Simulation summary

Calculations on Sn2Sc [Cmcm] with PET-OMAD-S (machine-learned potential) yield a unit cell volume (12 atoms) of 272.5 Å³.
Calculations on VCaRbI2Cl4 [C2] with PBEsol yield a unit cell volume (Z = 2) of 595.9 Å³ and a volume per atom of 33.11 Å³.
Calculations on SnHf2 [I4/mmm] with HSE06 yield a unit cell volume (6 atoms) of 130.7 Å³ and a volume per atom of 21.78 Å³.
Calculations on KCaCl3F18 [P3] with r2SCAN yield a unit cell volume of 357.0 Å³ and a number of atoms in the cell of 23.